| Formula | Space group | Case | Theory | Result |
|---|---|---|---|---|
| BiTl4F7 | C2/m | - | r2SCAN+rVV10 | me* 0.61 m_e |
| V4SiC2 | Cmcm | compare: mixture | LDA | volume in the local-density approximation 10.43 Å^3/atom; LDA formation energy -0.620 eV atom⁻¹ |
| Be3(PO4)2 | C2/c | - | HSE06 | calculated lowest direct bandgap 8.73 eV; calculated Eg^SOC 8.60 eV |
| AuPtTaMg | I-4m2 | - | PET-OMat-S (machine-learned potential) | shear sound speed (polycrystalline) 1.861 km/s; ΘD (elastic) 241.5 K |